Simulation summary

compound  symmetry  system  method  remark  substitution energy [eV]
In2Al3P3Sb2  R3m  Cd substituting for In (next to 1 P and 3 Sb), 1 in 8  GGA-PBEsol  -  -0.1
tetragonal Zr3Te2  I4/mmm  iodine incorporated on the tellurium sublattice, 1 in 10  PET-OMat-S (machine-learned potential)  doubtful: it includes the strain energy of another functional's geometry  0.6
tetragonal In7P5As2  I-4m2  zinc incorporated on the indium sublattice (site 2 of 4), 1 in 14  DFT-LDA  doubtful: it includes the strain energy of another functional's geometry  0.6
rhombohedral MgPbF6  R-3  bismuth incorporated on the lead sublattice, 1 in 4  MACE-MPA-0 (machine-learned potential)  -  -0.7
tetragonal Si6Ge5Sn  P-4m2  antimony incorporated on the germanium sublattice (site 3 of 3), 1 in 20  SevenNet-l3i5 (machine-learned potential)  -  0.6
monoclinic Ba3In2Sn3  P21/m  aluminum incorporated on the tin sublattice (9-fold site), 1 in 12  PET-OMat-S (machine-learned potential)  -  1.1
WCrMn4  F-43m  Mo substituting for W, 1 in 4  TM  doubtful: it includes the strain energy of another functional's geometry  0.1
AlB2-type NbB2  P6/mmm  barium incorporated on the niobium sublattice, 1 in 8  GGA-PBEsol  -  7.2
Y2GeCl2  -  bromine incorporated on the chlorine sublattice in a sheet, 1 in 14  r²SCAN  -  0.4
orthorhombic Pb3CdTe4  Cmmm  silver incorporated on the lead sublattice (site 2 of 2), 1 in 12  r²SCAN  -  1.4
ZrGeO4  I41/a  B substituting for Ge, 1 in 8  HSE  doubtful: it includes the strain energy of another functional's geometry  2.3
orthorhombic BaO6Cl2  Fdd2  nitrogen incorporated on the oxygen sublattice (site 2 of 3), 1 in 24  HSE  -  4.5
cubic Sr2AlNbO6  Fm-3m  palladium incorporated on the niobium sublattice, 1 in 4  r²SCAN+rVV10  -  10.7
orthorhombic WP2  Cmc21  aluminum incorporated on the tungsten sublattice, 1 in 12  r²SCAN+SOC  doubtful: it includes the strain energy of another functional's geometry  1.9
tetragonal VIr  -  tungsten incorporated on the vanadium sublattice, 1 in 16  BEEF-vdW  -  0.5
trigonal In3Al3P2As4  P3m1  silicon incorporated on the phosphorus sublattice (next to 4 Al), 1 in 6  r²SCAN  doubtful  2.3
trigonal Ba3Au2Zn2P4  P-3m1  mercury incorporated on the zinc sublattice, 1 in 8  HSE  doubtful: it includes the strain energy of another functional's geometry  0.7
MoO3-II  -  tellurium incorporated on the molybdenum sublattice, 1 in 8  r²SCAN+rVV10  -  5.7
SnGe  Cm  P substituting for Ge (next to 2 Ge and 2 Sn), 1 in 18  PET-OMAD-S (machine-learned potential)  -  0.2
La6In2CO  Fm-3m  Zn substituting for In, 1 in 8  GGA-PBEsol  doubtful  1.3
A15 Nb3Pt  Pm-3n  calcium incorporated on the platinum sublattice, 1 in 8  PET-OMat-S (machine-learned potential)  -  5.1
cubic YB6  Pm-3m  ruthenium incorporated on the yttrium sublattice, 1 in 8  TM  doubtful: it includes the strain energy of another functional's geometry  5.2
trigonal Pt5Se6Te4  P-3m1  niobium incorporated on the platinum sublattice (next to 3 Se and 3 Te), 1 in 20  PET-OMat-S (machine-learned potential)  doubtful: it includes the strain energy of another functional's geometry  0.2
triclinic Ga6Al2N3As5  P1  carbon incorporated on the nitrogen sublattice (site 2 of 3), 1 in 6  GGA-PBEsol  -  1.9